First-principles data

1. Mg2Rh2PdZn5 in P4/mbm: r2SCAN CIELAB lightness L* 78, a* 2, CIE b* 11, C*ab 11
2. NiAl2O4 (nickel aluminum oxide) in #8: HSE06 calculated Eg^dir 4.23 eV
3. V8Cr in I4/mmm, (100) surface, 8.8 Å film: PBEsol work function φ 3.9 eV
4. Sm2ReO5 in P4/n: r2SCAN distance between the nearest rhenium and oxygen atoms 1.92 Å, distance between the nearest samarium and oxygen atoms 2.29 Å
5. Hf6Ru5Ir intermetallic in #71: r2SCAN absorptive part of the interband relative permittivity at 3 eV 16, absorptive part of the interband relative permittivity at 5 eV 13
6. Ag5Au6Al in Cmmm: r2SCAN unscreened plasma frequency 7.48 eV, rms electron group velocity at EF 11.7 ×10⁵ m/s, ρ0λ product 10.6 ×10⁻¹⁶ Ω m², ωp,min 7.28 eV, plasma frequency along the direction where it is highest 7.74 eV, best-axis ρλ 9.86 ×10⁻¹⁶ Ω m²
7. a-SiO2-K2O-GeO2 (molar ratio 58.8:17.6:23.5): r2SCAN+rVV10 (remark: a learned potential made the glass; the cells have voids) Cahill-Watson-Pohl minimum thermal conductivity at room temperature 0.75 W m-1 K-1, high-temperature amorphous limit of thermal conductivity (Cahill–Pohl) 0.81 W m-1 K-1, longitudinal speed of sound 4.28 km/s, transverse sound velocity vt 2.50 km/s
8. Ag2Ni3O6 (silver nickel oxide) in #12: r2SCAN+U volume 12 Å^3/atom
9. La2Ni4AsP3 in P-4m2: r2SCAN magnitude of the As quadrupole coupling constant 105 MHz, As NQR frequency ν_NQR (highest line) 52.7 MHz
10. Ge4WO11 in #2: HSE06 calculated Eg^dir 4.03 eV, calculated band gap in the presence of spin-orbit coupling 4.01 eV
11. RhPd2Ga3 in P4/mmm: r2SCAN average net Bader charge per Rh atom -0.66 e, average net Bader charge per Pd atom -0.54 e, average net Bader charge per Ga atom 0.58 e
12. MgIr2Sn in P4/mmm: r2SCAN CIELAB lightness L* 74, a* 2, CIE b* 7, C*ab 7
13. TiPtCu intermetallic in #107: r2SCAN absorptive part of the interband relative permittivity at 3 eV 29, absorptive part of the interband relative permittivity at 5 eV 10
14. CoPt3Se8 (cobalt platinum selenide) in #166: r2SCAN+rVV10 elastic constant C11 141 GPa, elastic constant C12 62.2 GPa, elastic constant C13 19.7 GPa, elastic constant C33 60.1 GPa, elastic constant C44 3.5 GPa, elastic constant C14 -3.0 GPa
15. CsThBS4 in #11: r2SCAN+rVV10 calculated smallest direct gap including spin–orbit coupling (SOC) 2.79 eV
16. MgCd2ZnO4 (magnesium cadmium zinc oxide) in #6: PBEsol compression modulus 117 GPa